Task: estimate the r²SCAN result for Ca4Mn3O9 [Cm].
Answer: density ρ 4.12 g/cm^3 and E_coh 5.39 eV/atom

Task: estimate the r²SCAN result for LiFe4Al8 [I4/mmm].
Answer: density ρ 3.98 g/cm^3, E_compound − E_competing phases 14 meV per atom, E_coh 4.00 eV/atom and density of states at the Fermi energy 0.44 per eV per atom

Task: estimate the r2SCAN's bands with HSE06's correction to the gap (with spin-orbit coupling) result for rock-salt AgCl [Fm-3m] (temperature: 300, carriers: holes, doping: 19).
Answer: calculated SOC-corrected band gap 2.36 eV
Experimentally, AgCl (Fm-3m) has a band gap of 3.2 eV (rock-salt, 300 K, indirect).

Q: What does r2SCAN+U+rVV10 give for CoWCl5 [C2221]?
A: The maximum local magnetic moment is 2.62 Bohr magnetons and the magnetization is 0.00 T.

Task: estimate the r²SCAN result for Al4GeO2(AsO4)4 [P1].
Answer: E_compound − E_competing phases 23 meV per atom

Task: estimate the r²SCAN result for CaBe2Ge2-type YIr2Si2.
Answer: shear modulus G 71 GPa and E 190 GPa

Task: estimate the HSE06 result for Ba2SrAsN [Cmcm].
Answer: calculated band gap 1.40 eV

Q: What does r²SCAN give for Rh2IrSn3 [Amm2]?
A: The magnetic moment per atom is 0.00 μB/atom.

Task: estimate the r²SCAN result for ThNi2Be2 [I4/mmm].
Answer: formation energy per atom -0.31 eV/atom

Q: What does r2SCAN+U give for NaCdMoF6 [P-31c] (remark: the magnetic order is undecided)?
A: The magnetic moment per atom is 0.33 μB/atom.

Task: estimate the r2SCAN+rVV10, averaged at 300 K result for ordered In0.5Ga0.5Se [R3m].
Answer: mean hole effective mass m_h* 0.33 m0

Task: estimate the PW91 result for φ-AgIn2 [I4/mcm].
Answer: DOS within ~0.2 eV of E_F 0.390 states/eV per atom

Task: estimate the rVV10 result for an isolated sheet of GeSb2S2Te2 [R3m] (1 layer).
Answer: cleavage energy E_cl 0.39 J/m²

Q: What does LDA give for CdSnO2 [P4/nmm] (at 1 GPa)?
A: The calculated band gap is 0.92 eV.

Task: estimate the GW (G0W0 from PBE) result for beryllium telluride (BeTe) [F-43m].
Answer: calculated minimum direct energy gap 4.623 eV
Experiment gives BeTe (F-43m) a smallest direct gap of 4.1 eV (zinc blende, 300 K, optical reflection).

Q: What does r2SCAN, for one domain at 0 K give for beta-copper thiocyanate [P63mc]?
A: The unsigned longitudinal piezoelectric modulus d in the c direction is 0.2 pC/N.